Computed values

Calculations on LiC$_5$H$_3$O$_2$N$_4$·2H$_2$O [P1] with r2SCAN+rVV10 shifted to the HSE06 gap yield a refractive index at 589 nm in a direction 44° from the a axis of 1.46, a refractive index (589 nm, 22° from c) of 1.88 and a refractive index n at 36° from [010] (λ = 589 nm) of 1.94. With r2SCAN+rVV10 shifted to the HSE06 gap, we obtain for SnHfBr$_6$ [P$\bar{3}$1c] an ordinary refractive index at 589 nm of 2.34 and a n$_c$(589 nm) of 2.14. With r2SCAN shifted to the HSE06 gap, we obtain for KCuTiSe2S [P21/m] a refractive index at 589 nm in a direction 30° from the a axis of 2.90, a b-axis refractive index at 589 nm of 3.62 and a refractive index (589 nm, 53° from c) of 4.64. Calculations on TiNa$_2$SiS$_5$ [Cmc2$_1$] with r2SCAN shifted to the HSE06 gap yield a n$_a$(589 nm) of 2.71, a b-axis refractive index at 589 nm of 2.56 and a n$_c$(589 nm) of 2.44. Calculations on BiNaGeS$_3$ [P2$_1$/m] with r2SCAN+rVV10 shifted to the HSE06 gap yield a refractive index at 589 nm in a direction 19° from the a axis of 2.86, a refractive index (589 nm, 35° from c) of 3.08 and a b-axis refractive index at 589 nm of 4.20. With r2SCAN shifted to the HSE06 gap, we obtain for Gd4O4Se3 [Amm2] a n$_a$(589 nm) of 4.72, a b-axis refractive index at 589 nm of 2.45 and a n$_c$(589 nm) of 2.34. Calculations on GeBr$_2$F$_{10}$ [P2$_1$/c] with r2SCAN+rVV10 shifted to the HSE06 gap yield a b-axis refractive index at 589 nm of 1.55, a refractive index (589 nm, 6° from c) of 1.59 and a refractive index (589 nm, nearly ⊥ bc plane) of 1.78. Calculations on Sb$_2$OSe$_2$ [C2/m] with r2SCAN+rVV10 shifted to the HSE06 gap yield a refractive index at 589 nm in a direction 15° from the a axis of 3.54, a refractive index (589 nm, 28° from c) of 3.96 and a b-axis refractive index at 589 nm of 4.11.